Computed values

Q: What does DFT-r2SCAN give for Mg2Pt5GaB2 (P4/mbm)?
A: The unit cell volume (Z = 2) is 273.6 Å³.

Q: What does r2SCAN+rVV10 give for HgN2F2 (C2/m)?
A: The unit cell volume (10 atoms) is 166.2 Å³.

Q: What does rev-vdW-DF2 give for PdBr2 (R-3m)?
A: The unit cell volume (hexagonal axes, Z = 3) is 215.4 Å³.

Q: What does DFT-r2SCAN give for Ni3Ir13 (Amm2)?
A: The unit cell volume (32 atoms) is 438.4 Å³.

Task: estimate the DFT-r2SCAN result for La2Mn3Cu9P7 (P-6).
Answer: unit cell volume 310.6 Å³ and number of formula units Z 1

Task: estimate the SevenNet-0 (machine-learned potential) result for TiO2 (Pnma).
Answer: unit cell volume 205.5 Å³ and number of atoms in the cell 12

Q: What does PET-OMat-S (machine-learned potential) give for Sc3YN (Pm-3m)?
A: The unit cell volume is 100.7 Å³, the number of atoms in the cell is 5 and the volume per atom is 20.13 Å³.

Q: What does DFT-r2SCAN give for WSi2N4 (R3m)?
A: The unit cell volume (hexagonal axes) is 222.6 Å³ and the number of formula units Z is 3.

Q: What does DFT-r2SCAN give for L12 Au3Cu?
A: The unit cell volume (Z = 1) is 64.49 Å³.

Q: What does DFT-r2SCAN give for Ni3Au2Ga (Cmmm)?
A: The unit cell volume is 159.8 Å³ and the number of formula units Z is 2.

Task: estimate the DFT-PBE result for NdCuS2 (P2_1/c).
Answer: unit cell volume 322.2 Å³ and number of formula units Z 4

Q: What does SevenNet-l3i5 (machine-learned potential) give for ZrNbO4 (P4/mmm)?
A: The unit cell volume (6 atoms) is 66.57 Å³.

Task: estimate the PET-OMAD-S (machine-learned potential) result for BAl6P2As5 (Imm2).
Answer: unit cell volume (28 atoms) 580.1 Å³

Task: estimate the DFT-PBEsol result for Ti2Nb3N5 (P-6m2).
Answer: unit cell volume 102.2 Å³ and number of atoms in the cell 10

Q: What does r2SCAN+rVV10 give for Rb3NbBr8 (P6_3mc)?
A: The unit cell volume is 821.3 Å³ and the number of atoms in the cell is 24.

Q: What does DFT-r2SCAN give for NaWO3 (Pm-3m)?
A: The unit cell volume is 58.25 Å³, the number of formula units Z is 1 and the volume per atom is 11.65 Å³.

Q: What does DFT-r2SCAN give for TlIn2O4 (Fd-3m)?
A: The unit cell volume (Z = 8) is 831.6 Å³.

Task: estimate the vdW-DF-cx result for CuBiSCl2 (Cmcm).
Answer: unit cell volume (20 atoms) 419.3 Å³

Task: estimate the DFT-HSE06 result for Mg2Pb4S3Se3 (Cm).
Answer: unit cell volume (24 atoms) 597.9 Å³ and volume per atom 24.91 Å³

Q: What does DFT-PBEsol give for CaAu2P4 (I4/mmm)?
A: The unit cell volume (Z = 2) is 287.1 Å³.

Task: estimate the DFT-r2SCAN result for NaAlH4 (Cmcm).
Answer: unit cell volume (Z = 4) 314.3 Å³

Q: What does DFT-r2SCAN give for InNbS2 (P6_3/mmc)?
A: The unit cell volume (Z = 2) is 167.7 Å³ and the volume per atom is 20.96 Å³.

Task: estimate the r2SCAN+rVV10 result for NaBaAs (P4/nmm).
Answer: unit cell volume 178.9 Å³ and number of atoms in the cell 6

Q: What does r2SCAN+rVV10 give for La3YO (Pm-3m)?
A: The unit cell volume is 137.8 Å³, the number of formula units Z is 1 and the volume per atom is 27.55 Å³.